At the r2SCAN+U level, ZnCu3F7 (R3m) shows a site moments (Cu) of 0.55 μB.

According to r2SCAN+rVV10, C8H20Br2CoO6 (P-1) has a site moments (Co) of 2.55 μB and a site moments (Br) of 0.04 μB.

According to r2SCAN+U, CoKTeO6 (P312) has a site moments (Co) of 1.60 μB and a site moments (O) of 0.04 μB.

According to r2SCAN+U, LiMn3(HSeO3)6(SeO3)2 (R-3) has a site moments (Mn) of 3.34 μB.

According to DFT-r2SCAN, Tl3MnCr2S6 (C2/m) has a site moments (Mn) of 3.83 μB and a site moments (Cr) of 2.83 μB.

At the DFT-r2SCAN level, Hg2KRb3F9 (P-3m1) shows a site moments (Hg) of 0.17 μB.

At the r2SCAN+U level, KPuO5As (C2/c) shows a site moments (Pu) of 3.47 μB.

According to DFT-r2SCAN, ZnAg2Zr3 (P4/mmm) has a site moments (Ag) of 0.05 μB.

According to DFT-r2SCAN, GdCsP4O12 (P21/c) has a site moments (Gd) of 6.88 μB.

According to DFT-r2SCAN, MnPd2Si (Cmcm) has a site moments (Pd) of 0.11 μB, a site moments (Mn) of 4.12 μB and a site moments (Si) of -0.04 μB.

At the r2SCAN+rVV10 level, AmTc2O8 (P-3m1) shows a site moments (Am) of 5.61 μB and a site moments (Tc) of 0.17 μB.

According to r2SCAN+U, Fe2SrF6 (C2/m) has a site moments (Fe) of 3.45 μB.

At the DFT-r2SCAN level, Na2NpPuN4 (P2/m) shows a site moments (Np) of 1.33 μB and a site moments (Pu) of 3.55 μB.

At the r2SCAN+rVV10 level, Pu2AgK3S6 (C2/m) shows a site moments (Ag) of -0.04 μB and a site moments (Pu) of 4.05 μB.

At the DFT-r2SCAN level, Sc7CCl12 (R3) shows a site moments (C) of -0.07 μB.

At the r2SCAN+U level, Pu2KF6 (I4/mmm) shows a site moments (Pu) of 4.83 μB.